Ga1 In1 Ti6 [Fm-3m, No. 225] by DFT (r2SCAN) (remark: the magnetic order is undecided) → magnetic moment 0.00 μB per formula unit
Lu1 O2 Rb1 [I-42d, No. 122] by DFT (r2SCAN) → magnetic moment 0.00 μB per formula unit
La2 Ni2 Te5 [C2, No. 5] by r2SCAN+rVV10 (remark: the magnetic order is undecided) → magnetic moment 0.00 μB per formula unit
Ag1 B3 Hf2 [Cmcm, No. 63] by DFT (r2SCAN) → magnetic moment 0.00 μB per formula unit
WIr8Hg [I4/mmm] by DFT (r2SCAN) → magnetic moment 0.00 μB per formula unit
Cs1 Cu1 F4 [P4/mmm, No. 123] by r2SCAN+rVV10 → magnetic moment 0.00 μB per formula unit
F1 Rb1 [P63/mmc, No. 194] by DFT (r2SCAN) → magnetic moment 0.00 μB per formula unit
Fe6 Ni1 Pd1 Pt4 [I4/mmm, No. 139] by DFT-LDA (remark: another spin order may be lower) → magnetic moment 19.05 μB per formula unit
Sb4 Ta5 [I4/m, No. 87] by DFT (r2SCAN) → magnetic moment 0.00 μB per formula unit
Ga1 In4 Pd5 [P4/mmm, No. 123] by DFT (r2SCAN) → magnetic moment 0.00 μB per formula unit
MgHf2TiN4 [P3121] by DFT (r2SCAN) → magnetic moment 0.00 μB per formula unit
Au1 C1 Ta1 Ti2 [P4/mmm, No. 123] by DFT (r2SCAN) → magnetic moment 0.9 μB per formula unit
Ga1 In1 O6 V2 [Ibca, No. 73] by r2SCAN+U → magnetic moment 0.00 μB per formula unit
Pu5 Si3 [I4/mcm, No. 140] by BLYP+SOC → magnetic moment 23.91 μB per formula unit
MgRhCu4 [Cmmm] by DFT (r2SCAN) → magnetic moment 0.00 μB per formula unit
Ba1 Cu1 Mn1 P2 [Cmme, No. 67] by DFT (r2SCAN) → magnetic moment 0.00 μB per formula unit